{"compound": "MnSe2O5", "space_group": "C2/c", "system": "neutral manganese-site vacancy, 32-atom cell", "method": "PBEsol+DMFT", "largest lasting moment of a d shell in the paramagnet [μB]": 4.847, "largest instantaneous moment of a d shell [μB]": 4.862}